We ran PBE on Ni3Cu4Al8 [Pm-3m] and found that its ΔE$_f$ is -0.37 eV per atom.
When Cs$_2$Fe$_2$O$_3$Cl$_2$ [R32] is calculated with PBE, the ΔE$_f$ is -1.57 eV per atom.
We ran r2SCAN on AuBiAs$_6$P$_8$ [Pnma] and found that its ΔE$_f$ is 0.00 eV per atom.
When RbMnVO$_4$ (rubidium manganese vanadium oxide) [P6$_3$] is calculated with PBE, the ΔE$_f$ is -2.13 eV per atom.